Computed values

HSE gives Y5Pa2O12 (C2/m) a largest sphere-integrated Pa moment magnitude of 0.29 Bohr magnetons.

r2SCAN+rVV10 gives the cubic TaN(100)/tetragonal HfO2(101) interface, coincidence cell 2 (remark: this method failed a lab check: work of separation) a W_sep of 2.23 J m-2.

r²SCAN predicts that cubic double perovskite Sr2CdWO6 has a formation energy from the elements of -2.56 eV per atom.

r2SCAN+U gives Co2Te3O8 (C2/c) a mean on-site interatomic force constant (IFC) for Co of 166 N/m, a mean on-site interatomic force constant (IFC) for Te of 432 N/m and a mean on-site interatomic force constant (IFC) for O of 208 N/m.